Q: What does HSE06+D3 give for hexagonal GaS (remark: of the electrons alone, at long wavelengths)?
A: The refractive index is 2.43 and the birefringence δ is 0.276.
Experimentally, it has a refractive index of 2.715 (at 633 nm).

Task: estimate the PBEsol+U, of the electrons alone, at long wavelengths result for CsRb3Ba4Fe2Nb6O24 (space group R3m, #160).
Answer: refractive index 2.502 and birefringence δ 0.018

Task: estimate the BLYP result for Ba3MgTa2O9 (space group P-3m1, #164) (remark: of the electrons alone, at long wavelengths).
Answer: refractive index 2.11 and birefringence δ 0.0289